Calculated properties

| Compound | Space group | Functional | Remark | Result |
|---|---|---|---|---|
| CaPdCl₆ | No. 146 | r2SCAN+rVV10 | - | unit-cell volume (hexagonal axes) 605.0 Å³; number of atoms in the cell 24 |
| Ca₂Ni₃IrGe₄ | No. 115 | DFT-r2SCAN | - | unit cell volume (10 atoms) 163.7 Å³; volume per atom 16.37 Å³ |
| Ta₂H (ditantalum hydride) | No. 12 | DFT-PBE | - | volume of the unit cell (Z = 2) 77.21 Å³; volume per atom 12.87 Å³ |
| Tl₂CdSnS₄ | No. 121 | r2SCAN+rVV10 | - | volume of the unit cell 405.4 Å³; number of atoms in the cell 16 |
| NiZn3 | I4/mmm | DFT-r2SCAN | - | conventional cell volume 100.6 Å³; number of atoms in the cell 8 |
| BaSr₃In₅Ga₃Ge₁₅ | No. 146 | r2SCAN+rVV10 | - | volume of the unit cell (hexagonal axes, 162 atoms) 4034 Å³ |
| Sc₂C (discandium carbide) | No. 164 | optB88-vdW | - | unit-cell volume 53.41 Å³; number of formula units Z 1; volume per atom 17.80 Å³ |
| Sr₂La₂Mn₃AlSi₄B₁₂ | No. 5 | DFT-r2SCAN | - | volume of the conventional unit cell (48 atoms) 661.4 Å³ |
| Ca₃Ir₂Ge₄ | No. 12 | DFT-r2SCAN | - | cell volume 371.9 Å³; number of atoms in the cell 18 |
| Si₇C | No. 121 | PET-OMat-S (machine-learned potential) | - | unit cell volume 277.8 Å³; number of formula units Z 2; volume per atom 17.36 Å³ |
| CO2 | Pnma | MACE-MPA-0+D3(BJ) (machine-learned potential) | doubtful: it relaxed to a cell whose proportions differ from the given one's by over 8% | cell volume V (Z = 4) 215.9 Å³ |
| Hf6Co4SiGe5 | Cm | SevenNet-0 (machine-learned potential) | - | unit cell volume (32 atoms) 509.8 Å³ |
| Ba₂Ag₄Sn₃P | No. 115 | PET-OMAD-S (machine-learned potential) | - | unit cell volume 246.7 Å³; number of atoms in the cell 10 |
| half-Heusler YNiBi | No. 216 | r2SCAN+rVV10 | - | volume of the conventional unit cell (12 atoms) 264.7 Å³ |
| La₁₉Ir₄In₁₇ | No. 83 | DFT-r2SCAN | - | unit cell volume (40 atoms) 1168 Å³ |
| Mn(OH)Br | No. 156 | r2SCAN+rVV10 | - | unit cell volume (4 atoms) 58.16 Å³ |
| SiTe₂ (silicon ditelluride) | No. 122 | PET-MAD-S 1.6 (machine-learned potential) | - | cell volume (12 atoms) 407.6 Å³ |
| TiNb₂Si₂C₅ | No. 160 | DFT-HSE06 | - | conventional cell volume (hexagonal axes) 370.5 Å³; number of atoms in the cell 30 |
| Tl2Zn3Se4 | P2/c | DFT-r2SCAN | - | volume of the conventional unit cell 461.9 Å³; number of formula units Z 2 |
| Ba₂SnPbO₆ | No. 123 | vdW-DF-cx | - | conventional cell volume 153.3 Å³; number of formula units Z 1 |
| Ru5Al2In | Cmmm | DFT-r2SCAN | - | unit cell volume (16 atoms) 230.6 Å³ |
| Ba₂TiNbO₆ | No. 123 | DFT-PBEsol | - | unit-cell volume 131.0 Å³; number of atoms in the cell 10 |
| rutile-type zirconium oxide | No. 136 | DFT-PBEsol | - | unit cell volume (6 atoms) 76.26 Å³; volume per atom 12.71 Å³ |
| ScSbO₄ | No. 109 | DFT-r2SCAN | - | conventional cell volume (Z = 4) 284.4 Å³; volume per atom 11.85 Å³ |
| AlCrO₃ | No. 148 | DFT-HSE06 | - | unit cell volume (hexagonal axes) 271.2 Å³; number of atoms in the cell 30; volume per atom 9.040 Å³ |
| ZrV2N | P4/nmm | DFT-r2SCAN | - | volume of the conventional unit cell 104.2 Å³; number of formula units Z 2 |
| Li2ZnW2O8 | P-1 | r2SCAN+U | - | unit cell volume 136.0 Å³; number of formula units Z 1; volume per atom 10.46 Å³ |
| Na2Mg2GeSe | Pmm2 | DFT-PBEsol | - | cell volume V (Z = 1) 160.7 Å³ |
| MnFe₄Hg | No. 63 | DFT-r2SCAN | - | unit cell volume 336.7 Å³; number of formula units Z 4 |
| YScC | No. 10 | DFT-PBEsol | - | unit cell volume 118.8 Å³; number of formula units Z 2 |
| K2MgH4 | I4/mmm | rev-vdW-DF2 | - | cell volume V (Z = 2) 215.9 Å³; volume per atom 15.42 Å³ |
| Ag₂InTaO₅ | No. 99 | DFT-r2SCAN | - | unit-cell volume 129.9 Å³; number of atoms in the cell 9 |